DFT results

[r2SCAN+D4] BiSb in #44: total magnetic moment = 0.00 μB/formula unit